{"formula": "PbTi₃O₇(001) (P2₁/m) with a CuScO₂(10-10) (P6₃/mmc) overlayer", "xc": "r²SCAN+rVV10", "W_sep [J m-2]": 1.04, "closest atomic contact across the interface [Å]": 1.95, "interface dipole [eV]": -0.665}
{"formula": "CdS(111)B (F-43m) with an AlAs(111)A (F-43m) overlayer, coincidence cell 3", "xc": "r²SCAN+rVV10", "W_sep [J m-2]": 2.19, "minimum atom–atom separation across the interface [Å]": 2.29, "interface dipole [eV]": -0.43}
{"formula": "Y₃Ge₅(001) (Fdd2) with a Li(110) (Im-3m) overlayer", "xc": "r²SCAN+rVV10", "W_sep [J m-2]": 2.03, "closest atomic contact across the interface [Å]": 2.51, "contact potential difference [eV]": -1.08}
{"formula": "Sr₃GaN₃(0001) (P6₃/m) with a CeO₂(111) (Fm-3m) overlayer", "xc": "r²SCAN+rVV10", "W_sep [J m-2]": 0.996, "closest atomic contact across the interface [Å]": 2.11, "interface dipole [eV]": 1.02}
{"formula": "LaSeF(10-12) (P6₃/mmc) with a Na₂S₅(110) (Pnma) overlayer", "xc": "r²SCAN+rVV10", "W_sep [J m-2]": 0.53, "closest atomic contact across the interface [Å]": 2.21, "interface dipole [eV]": -0.41}
{"formula": "LaNbO₄(110) (C2/c) with a Cr₅B₃(112) (I4/mcm) overlayer", "xc": "r²SCAN+rVV10", "remark": "this method failed a lab check: work of separation", "W_sep [J m-2]": 1.81}
{"formula": "LiO(0001) (P6₃/mmc) with a CaSO₄(001) (Cmcm) overlayer", "xc": "r²SCAN+rVV10", "W_sep [J m-2]": 0.50, "closest atomic contact across the interface [Å]": 1.97, "interface dipole [eV]": 1.26}
{"formula": "AgCoO₂(0001) (P6₃/mmc) with an YNi₂(111) (Fd-3m) overlayer", "xc": "r²SCAN+rVV10", "remark": "this method failed a lab check: work of separation", "W_sep [J m-2]": 4.60}
{"formula": "Li₂AgSb(110) (F-43m) with a Gd₂BiO₂(001) (I4/mmm) overlayer", "xc": "r²SCAN+rVV10", "remark": "this method failed a lab check: work of separation", "W_sep [J m-2]": 1.76}
{"formula": "Cmcm ZrSi(001) on I-43d Sc4C3(110), fit 2", "xc": "r²SCAN+rVV10", "remark": "this method failed a lab check: work of separation", "W_sep [J m-2]": 2.46}
{"formula": "P21/m V2O5(001) on I4/mmm Th2N2Te(101)", "xc": "r²SCAN+rVV10", "W_sep [J m-2]": 0.93, "closest atomic contact across the interface [Å]": 2.45, "interface dipole [eV]": 3.67}
{"formula": "Mg₃Sb₂(0001) (P-3m1) with a Cs₂TeBr₆(111) (Fm-3m) overlayer", "xc": "r²SCAN+rVV10", "W_sep [J m-2]": 0.548, "closest atomic contact across the interface [Å]": 2.47}